[r2SCAN] Mn5PdS8 in F-43m: volume of the unit cell (Z = 4) = 1021 Å³
[r2SCAN] Sn2HfGeN4 in Cm: volume of the unit cell (Z = 2) = 246.4 Å³
[r2SCAN+rVV10] Sr6CoAl2Ta3O18 in Immm: cell volume V (Z = 2) = 700.2 Å³
[r2SCAN+rVV10] Rb3S6SmTm2 in C2/m: cell volume = 642.0 Å³, number of atoms in the cell = 24
[HSE06] KBaBiF6 in P3: unit cell volume = 153.1 Å³, number of formula units Z = 1, volume per atom = 17.01 Å³
[SevenNet-0 (machine-learned potential)] O6SnSr2Zr in I4/m: conventional cell volume = 281.6 Å³, number of atoms in the cell = 20
[PBE0] Lu4B2O9 in P21/c: volume of the conventional unit cell (Z = 4) = 683.4 Å³
[PBE+U] CaO5PbV in C2/m: cell volume = 458.2 Å³, number of atoms in the cell = 32
[r2SCAN+D3(BJ)-ATM+SOC] B8LaThW2 in Amm2: unit cell volume (24 atoms) = 273.0 Å³
[r2SCAN] CoPV in Pnma: cell volume = 136.6 Å³, number of formula units Z = 4, volume per atom = 11.38 Å³
[r2SCAN] GeSbTi in P4/nmm: cell volume V (6 atoms) = 112.9 Å³, volume per atom = 18.81 Å³
[r2SCAN] AlCu3In2Ir6 in C2/m: volume of the unit cell (24 atoms) = 346.1 Å³